DFT (r2SCAN) gives Cd1 Cs3 H5 (I4/mcm) an electron density of states mass of 1.9 m_e, an effective density of conduction states at 300 K of 6.3e+19 per cm³, a distance to the next conduction band of 0.00 eV, a hole mass of 0.93 m_e, a hole density of states mass of 0.89 m_e and an effective density of valence states at 300 K of 2.1e+19 per cm³.
DFT (r2SCAN) gives Cl8 Na2 Zn3 (R3̄m) an electron density of states mass of 0.41 m_e, an effective density of conduction states at 300 K of 6.7e+18 per cm³, a distance to the next conduction band of 0.60 eV, a hole mass of 2.4 m_e, a hole density of states mass of 11 m_e and an effective density of valence states at 300 K of 9.3e+20 per cm³.